Computed values

At the r2SCAN level, the (103) surface of SrPd2Ge2 (space group I4/mmm) (ending in Pd over Ge) shows an outer atoms move out from slab middle (Pd) of -0.37 Å.
According to r2SCAN, Ca1 Pd3 Si2 (space group Imma, No. 74) has a unscreened plasma energy of free electrons of 3.57 eV, a least unscreened plasma energy over polarisations of 3.26 eV, a lowest plasmon of 14.47 eV, a sunlight absorbed by an opaque piece of 46 %, a daylight through a 10 nm film of 32 % and a width of hyperbolic range of 0.00 eV.
According to r2SCAN, Be3 Mn1 (space group I4/mmm, No. 139) has a formation energy of -0.08 eV/atom.
At the r²SCAN+U+rVV10 level, C1 Cu9 F6 O32 Si12 (space group P-1, No. 2) shows a density of 3.44 g/cm³ and an energy above competing phases of 21 meV/atom.
At the r2SCAN level, MnCoRhGe (space group F-43m) shows a shear modulus of 80.8 GPa, a Young's modulus of 213 GPa, a Poisson ratio of 0.32, a density of 9.39 g/cm³, a hydrostatic bulk modulus of 198 GPa and a universal anisotropy index of 0.72.
According to PBEsol, KNaCu2Te2 (space group P-3m1) has a hole mass (harmonic mean over directions) of 0.165 m_e, a shear modulus (Hill average) of 20.59 GPa, a Young's modulus (Hill average) of 51.54 GPa, an elastic constant C11 of 105.0 GPa and an elastic constant C12 of 41.53 GPa.
At the r²SCAN with HSE06 band edges level, a Ni dopant on a vanadium site in F1 O5 Se1 Sr1 V1 (space group Pbca, No. 61) (in the growth that favours it most) (remark: further charges may be stable) shows a formation energy with Fermi level in mid gap of 3.16 eV.
At the r²SCAN+rVV10 level, S3 Sr2 Y1 (space group Fddd, No. 70) shows a plasma frequency of 3.46 eV, a rms Fermi velocity of 6.30 ×10⁵ m/s, a resistivity times mean free path of 26.7 ×10⁻¹⁶ Ω m², a lowest plasma frequency of 3.28 eV, a highest plasma frequency of 3.57 eV and a resistivity times mean free path along best axis of 24.9 ×10⁻¹⁶ Ω m².
At the r2SCAN level, Ga1 Rh2 Ta1 (space group Fm-3m, No. 225) shows a volume of 14.9 Å³/atom.
According to PBEsol, Ni3Si2 (space group Cmcm) has a magnetic moment of 0.00 μB/atom.
According to PBEsol, O9 Sn1 Sr3 Ti2 (space group P-3m1, No. 164) has a volume of 12.3 Å³/atom.
At the r2SCAN level, Ca2Co3Rh2B4 (space group Fmmm) shows an interband ε2 (3 eV) of 11 and an interband ε2 (5 eV) of 6.5.
According to r2SCAN, Cr1 V4 (space group R-3m, No. 166) (-2% uniaxial strain along [0001]) has a lattice constant a of 4.196 Å, a lattice constant c of 12.58 Å, a density of 6.644 g/cm³, a mean distance to the nearest neighbour of 2.484 Å, a shortest distance from V to its first shell of neighbours of 2.440 Å and a longest distance from V to its first shell of neighbours of 2.927 Å.
At the r²SCAN with HSE06 band edges level, N on Ga's site in GaAl7N8 (space group Cm) shows a transition level above valence band (+2/+1) of 1.21 eV, a transition level below conduction band (+2/+1) of 4.02 eV, a transition level above valence band (+1/0) of 2.30 eV, a transition level below conduction band (+1/0) of 2.92 eV, a transition level above valence band (0/-1) of 2.86 eV and a transition level below conduction band (0/-1) of 2.37 eV.
According to r²SCAN with HSE06 band edges, a Fe dopant on an As site in cristobalite-type BAsO4 (remark: further charges may be stable) has a zero phonon line (electron capture at charge 0) of 3.68 eV, a relaxation energy (electron capture at charge 0) of 1.03 eV, a mean phonon energy (electron capture at charge 0) of 106 meV, a lower bound on the Huang Rhys factor (electron capture at charge 0) of 9.7, a classical barrier to nonradiative capture (electron capture at charge 0) of 1.70 eV and an emission peak if radiative (electron capture at charge 0) of 2.65 eV.
At the HSE06 level, Ca1 Ir1 P2 Rh1 (space group P3_221, No. 154) shows a calculated band gap of 0.66 eV.
At the MACE-MPA-0 (machine-learned potential) level, Al3 As2 In1 N2 (space group Cm, No. 8) shows a shear modulus (Hill average) of 31.58 GPa, a Young's modulus (Hill average) of 84.24 GPa, a Poisson's ratio (Hill average) of 0.334, a Vickers hardness (empirical estimate) of 4.768 GPa, a longitudinal speed of sound in a polycrystal of 5.323 km/s and a transverse speed of sound in a polycrystal of 2.659 km/s.
At the r2SCAN level, Ac1 O4 P1 (space group P2_1/c, No. 14) shows an electron density of states mass of 0.41 m_e, an effective density of conduction states at 300 K of 6.7e+18 per cm³, a distance to the next conduction band of 0.67 eV, a hole mass of 4.5 m_e, a hole density of states mass of 4.7 m_e and an effective density of valence states at 300 K of 2.5e+20 per cm³.
At the HSE06 level, F12 Pb1 Tl2 V3 (space group C2/m, No. 12) shows a calculated band gap of 0.00 eV.
At the r²SCAN+rVV10 level, Zr2Br3Cl3 (space group Pm) shows an energy above hull of 9 meV/atom, a cohesive energy of 4.39 eV/atom and a density of 3.82 g/cm³.
According to r2SCAN, Ir12 Mg2 P7 (space group P-6, No. 174) has a mean Bader charge (Mg) of 1.69 e, a mean Bader charge (Ir) of -0.34 e and a mean Bader charge (P) of 0.11 e.
According to r2SCAN, ScZrMnCo3 (space group R3m) has an electrons per atom (filled shells, Co 3d) of 7.8 and a band centre from the Fermi level (filled shells, Co 3d) of -2.33 eV.
According to HSE06, Ba1 Bi1 F1 Te2 (space group P4/nmm, No. 129) has a calculated least direct gap of 1.09 eV, a calculated band gap with spin-orbit coupling of 0.28 eV and a calculated least direct gap with spin-orbit coupling of 0.45 eV.
According to r2SCAN, C2 Sn2 Ti2 V1 (space group P-3m1, No. 164) has a density of 6.61 g/cm³, an energy above competing phases of 99 meV/atom, a cohesive energy of 5.67 eV/atom and a states at Fermi level of 0.48 per eV per atom.
According to r²SCAN + spin-orbit coupling, CB electrons in Ca1 F6 Pd2 (space group C2/c, No. 15) (remark: The undoped crystal's own electrons and holes change the coefficient by 10 μV/K or more up to 10¹⁸ per cm³ at 600 K and up to 10¹⁹ at 900 K, and the second set's often at heavier doping and lower temperature too. Those values, of which some even have their sign reversed, hang on the gap, and on giving electrons and holes the same relaxation time. r2SCAN usually makes a gap too narrow. HSE06 gives these bands a gap of 2.71 eV) has a highest power factor over relaxation time (300 K) of 12 ×10¹⁰ W/(m K² s), a highest power factor over relaxation time (600 K) of 23 ×10¹⁰ W/(m K² s) and a highest power factor over relaxation time (900 K) of 28 ×10¹⁰ W/(m K² s).
According to r2SCAN, ordered NiGa0.8Al0.2 (space group P4/mmm, No. 123) (remark: metallic, and in good metals electrons carry most of the heat) has a bulk over shear modulus of 3.12, a longitudinal sound speed of 5.50 km/s, a transverse sound speed of 2.61 km/s, a mean sound speed of 2.94 km/s, a Debye temperature of 383 K and a minimum lattice thermal conductivity of 1.1 W/(m K).
According to r²SCAN+rVV10, cubic lead selenide (111) on orthorhombic Rb2Se3(110) has a work of separation of 0.43 J/m², a shortest distance across of 3.00 Å and an interface dipole of 0.55 eV.
At the HSE06 level, an Ag2 Al1 Ga1 Te4(001) slab (space group I-4, No. 82) (terminated by a half layer of AgGa, with 2 Te beneath, from the bulk band edges) shows a surface ionization energy of 5.42 eV.
According to r2SCAN, AgZnCl3 (space group C2/c) has a r2SCAN gap without the coupling of 2.74 eV.
According to r²SCAN+rVV10, monoclinic bismuth dioxide (111) on rhombohedral MgAl2Se4(0001) has a work of separation of 0.593 J/m², a shortest distance across of 1.79 Å and an interface dipole of 1.41 eV.
According to HSE06, S1 Se2 Sn3 (space group C2/c, No. 15) (remark: doubtful: it includes the strain energy of another functional's geometry) has a formation energy of -0.36 eV/atom.
According to r2SCAN, Hf2 Ir1 Ta3 (space group P6_3/mmc, No. 194) has a field gradient Vzz (Hf) of -12.6 ×10²¹ V/m², a field gradient's asymmetry (Hf) of 0.00, a quadrupole coupling size (Hf) of 1026 MHz, a highest NQR line (Hf) of 220 MHz and a field gradient Vzz (Ta) of 8.66 ×10²¹ V/m².